crystal, symmetry, functional, result
Ga₂Na₂GeS₆, Fdd2, RPBE, unit cell volume 2296 Å³; number of atoms in the cell 88
zinc-blende ZnSe, F-43m, WC, conventional cell volume (8 atoms) 178.3 Å³
CsCl-type FeRh, -, WC, unit cell volume (Z = 1) 26.28 Å³
Li₄Sb₃Br₃, Cm, PET-OMAD-S (machine-learned potential), unit cell volume (20 atoms) 551.0 Å³; volume per atom 27.55 Å³
chalcopyrite AgFeSe2, I-42d, r2SCAN+rVV10, unit-cell volume 377.6 Å³; number of atoms in the cell 16
CuAcSrH₆, I4mm, r2SCANh, cell volume V 209.2 Å³; number of formula units Z 2
Ru₂LaB₂, Fddd, r2SCAN+rVV10, unit cell volume (Z = 8) 600.4 Å³; volume per atom 15.01 Å³
MoWO6, P4mm, SevenNet-0 (machine-learned potential), unit-cell volume 116.2 Å³; number of atoms in the cell 8; volume per atom 14.53 Å³
RuLa, Pm3̄m, r2SCAN+SOC, unit cell volume 44.71 Å³; number of atoms in the cell 2; volume per atom 22.35 Å³
Ir₂LiNaO₄, P2/m, DFT (PBE), unit cell volume 87.25 Å³; number of formula units Z 1
Al₃YSc₂O₉, Cmmm, MACE-MPA-0 (machine-learned potential), cell volume V 297.8 Å³; number of atoms in the cell 30
Ni, Fm-3m, DFT-LDA, cell volume V 40.27 Å³; number of atoms in the cell 4
ordered MoReS₂.₅Se₁.₅, Pm, HSE06+D3(BJ), unit cell volume 207.3 Å³; number of atoms in the cell 12
InRu₄Hf₃, C2/m, HSE06 hybrid DFT, cell volume V 265.4 Å³; number of formula units Z 2; volume per atom 16.59 Å³
PbCsI₃, I4/mcm, PET-OMat-S (machine-learned potential), unit cell volume (20 atoms) 1013 Å³
GaV₂C, P6₃/mmc, r2SCAN meta-GGA, conventional cell volume 94.16 Å³; number of formula units Z 2
Bi₂AgNaO₆, R3, DFT (PBEsol), unit cell volume (hexagonal axes) 433.0 Å³; number of atoms in the cell 30; volume per atom 14.43 Å³
Heusler MnRu₂Si, Fm3̄m, DFT (PBE), volume of the conventional unit cell 206.2 Å³; number of formula units Z 4
C₄H₂₀MnN₄O₁₈V₆, P1̄, r2SCAN+U+rVV10, unit cell volume (53 atoms) 510.4 Å³
Ca4CuIn12, Im-3m, r2SCAN meta-GGA, cell volume 850.0 Å³; number of atoms in the cell 34
NpMgBa₂O₆, Fm3̄m, r2SCAN+U, unit cell volume (Z = 4) 583.6 Å³
PdPtCo₆, P4/mmm, DFT (PBEsol), volume of the unit cell (8 atoms) 93.10 Å³
Cs₃B₂V₃O₁₂, P6̄2m, PBE+U, volume of the unit cell 257.6 Å³; number of formula units Z 1
AlCuMg, Cmcm, r2SCAN meta-GGA, volume of the conventional unit cell 194.9 Å³; number of formula units Z 4; volume per atom 16.24 Å³